Calculated properties

When ZnMgSeTe (Pmm2) is calculated with GGA-PBEsol, the cell volume (4 atoms) is 108.8 Å³. We ran rVV10 on Cd₃SnSe₂Te₂ (Pm) and found that its conventional cell volume is 222.3 Å³ and its number of atoms in the cell is 8. We ran r²SCAN on Au2NiIn (I4/mmm) and found that its volume of the unit cell is 131.6 Å³ and its number of atoms in the cell is 8. When SnZrNi₂ (Fm3̄m) is calculated with rVV10, the conventional cell volume (16 atoms) is 256.2 Å³.